{"formula": "TlCuPdCl₅", "sg": "C2/c, No. 15", "xc": "r2SCAN+U+rVV10", "volume [Å³ per atom]": 24}
{"formula": "HfRhAu2", "sg": "P4/mmm", "xc": "r2SCAN meta-GGA", "volume [Å³ per atom]": 17}
{"formula": "stibnite antimony trisulfide", "sg": "Pnma, No. 62", "xc": "r2SCAN + SOC", "undoped Seebeck coefficient with scattering by density of states (900 K) [μV/K]": -636}
{"formula": "Ti₃Al₀.₂₅Ga₀.₇₅", "sg": "P6₃/mmc, No. 194", "case": "randomly mixed alloy", "xc": "r2SCAN meta-GGA", "mixing energy [meV/atom]": 0.6, "interaction parameter [eV per shared site]": 0.013, "density [g/cm³]": 5.17, "volume above Vegard's law [%]": 0.0}
{"formula": "ZrPd₆Al", "sg": "P4/mmm, No. 123", "xc": "r2SCAN meta-GGA", "states at the Fermi level [per eV per atom]": 0.28}
{"formula": "La₂Mg₃In₄", "sg": "Cmce, No. 64", "xc": "r2SCAN meta-GGA", "unscreened plasma energy of free electrons [eV]": 2.85, "least unscreened plasma energy over polarisations [eV]": 2.49, "lowest plasmon [eV]": 11.48, "plasmonic quality −ε1/ε2 at 633 nm": 0.38, "sunlight absorbed by an opaque piece [%]": 37, "daylight through a 10 nm film [%]": 22}
{"formula": "YAl2N3", "sg": "Cmc21", "xc": "r2SCAN meta-GGA", "remark": "signs depend on the cell's orientation", "piezoelectric strain coefficient (d15) [pC/N]": 6.1, "piezoelectric strain coefficient (d24) [pC/N]": 3.6, "piezoelectric strain coefficient (d31) [pC/N]": 4.7, "piezoelectric strain coefficient (d32) [pC/N]": 4.0, "piezoelectric strain coefficient (d33) [pC/N]": -8.8}
{"formula": "Rb₄HgS₃", "sg": "Cc, No. 9", "case": "(1 1 1) face", "xc": "r2SCAN meta-GGA", "remark": "perhaps lowered by a distortion", "surface energy [J/m²]": 0.2}
{"formula": "amorphous Ge19As17Se64", "xc": "r2SCAN+rVV10", "remark": "a learned potential made the glass", "density [g/cm³]": 4.16}
{"formula": "R-3c TeO3(11-20) on P-4m2 AlInAs2(100) [zincblende (110)]", "xc": "r2SCAN+rVV10 with HSE06 band edges", "valence offset (film less substrate) [eV]": -2.92, "conduction offset (film less substrate) [eV]": -1.18}
{"formula": "BaSr2PbSb2O", "sg": "I4mm", "xc": "SevenNet-0 (machine-learned potential)", "remark": "doubtful: the cell and its end members may not have kept one structure", "energy of mixing from BaSr3Sb2O and BaPb3Sb2O in the I4mm structure [meV/atom]": -54.18}
{"formula": "Cd₂GeSiAs₄", "sg": "I4̄, No. 82", "xc": "r2SCAN+rVV10 and r2SCAN", "remark": "signs depend on the cell's orientation", "piezoelectric stress coefficient (e14) [C/m²]": 0.15, "piezoelectric stress coefficient (e15) [C/m²]": 0.02, "piezoelectric stress coefficient (e31) [C/m²]": -0.02, "piezoelectric stress coefficient (e36) [C/m²]": -0.10}
{"formula": "ScFe₄Al", "sg": "F4̄3m, No. 216", "xc": "r2SCAN meta-GGA", "permittivity at 633 nm (ε1)": -3.4, "permittivity at 633 nm (ε2)": 19}
{"formula": "LaPtTaO₆", "sg": "P312, No. 149", "case": "temperature: 300", "xc": "r2SCAN meta-GGA", "lattice thermal conductivity in its best direction at 300 K by the Boltzmann equation in r2SCAN [W/(m K)]": 4.00, "mean lattice thermal conductivity with one isotope of each element at 300 K by the Boltzmann equation in r2SCAN [W/(m K)]": 3.78, "share of the heat-carrying phonons' scattering that is by four-phonon collisions at 300 K by the Boltzmann equation in r2SCAN [%]": 4.5, "free path beyond which half of the heat is carried at 300 K by the Boltzmann equation in r2SCAN [nm]": 15.8, "lattice thermal conductivity along a at 300 K by the Boltzmann equation in r2SCAN [W/(m K)]": 4.00, "lattice thermal conductivity along b at 300 K by the Boltzmann equation in r2SCAN [W/(m K)]": 4.00}
{"formula": "MgNb₂Pd₉", "sg": "P4/mmm, No. 123", "xc": "r2SCAN meta-GGA", "unscreened plasma energy of free electrons [eV]": 2.15, "least unscreened plasma energy over polarisations [eV]": 1.60, "lowest plasmon [eV]": 8.86, "sunlight absorbed by an opaque piece [%]": 38, "daylight through a 10 nm film [%]": 11, "width of hyperbolic range [eV]": 0.00}
{"formula": "zincblende aluminum antimonide", "xc": "r2SCAN+rVV10 shifted to the HSE06 gap", "refractive index at long wavelengths": 3.16, "electronic permittivity": 10.0, "refractive index at 589 nm": 3.69, "onset of direct absorption at 1 per μm [eV]": 2.37, "calculated onset above band gap [eV]": 0.61, "onset of direct absorption at 10 per μm [eV]": 2.84, "measured": "refractive index = 3.1 (at 10000 nm, 300 K, transmission and reflectance), electronic permittivity = 10.2 (optical dielectric constant)"}
{"formula": "CsNp₂Cl₆", "sg": "C2/m, No. 12", "xc": "r2SCAN+rVV10", "nearest neighbours (Np–Cl) [Å]": 2.76, "nearest neighbours (Cs–Cl) [Å]": 3.41}
{"formula": "Nb₆MoNi", "sg": "I4/mmm, No. 139", "xc": "r2SCAN meta-GGA", "absorption of a small sphere in water (400 to 700 nm) [μm²/μm³]": 11, "absorption of a small sphere in water (700 to 1350 nm) [μm²/μm³]": 2.7}
{"formula": "elpasolite-type K2NaGaF6", "sg": "Fm-3m", "xc": "r2SCAN meta-GGA", "bulk over shear modulus": 1.69, "longitudinal sound speed [km/s]": 5.25, "transverse sound speed [km/s]": 3.02, "mean sound speed [km/s]": 3.35, "Debye temperature [K]": 416, "minimum lattice thermal conductivity [W/(m K)]": 1.1}
{"formula": "chalcopyrite MgSnSb₂", "xc": "r2SCAN+rVV10 and r2SCAN", "electron Frohlich coupling": 0.071, "electron polaron binding [meV]": 1.8, "electron polaron mass [m_e]": 0.078, "hole Frohlich coupling": 0.129, "hole polaron binding [meV]": 3.3, "mean longitudinal polar phonon [meV]": 25}
{"formula": "ScZrCo2", "sg": "P4/mmm", "xc": "r2SCAN meta-GGA", "states at the Fermi level per eV per atom of its element (Sc 3d)": 0.28, "states at the Fermi level per eV per atom of its element (Zr 4d)": 0.52, "states at the Fermi level per eV per atom of its element (Co 3d)": 0.16}
{"formula": "amorphous Si64Zn24Ti12 oxide", "xc": "r2SCAN+rVV10", "remark": "a learned potential made the glass", "Cahill-Pohl minimum thermal conductivity at 300 K [W/(m K)]": 0.94, "Cahill-Pohl minimum thermal conductivity at high temperature [W/(m K)]": 1.1, "longitudinal speed of sound [km/s]": 5.20, "transverse speed of sound [km/s]": 2.95}
{"formula": "Ba on AlGaSb2(110)", "xc": "r2SCAN meta-GGA", "interface energy [J/m²]": -1.98}
{"formula": "Na₃UGe₂Se₆", "sg": "C2/m, No. 12", "xc": "r2SCAN+rVV10", "electron effective mass [electron masses]": 9.50}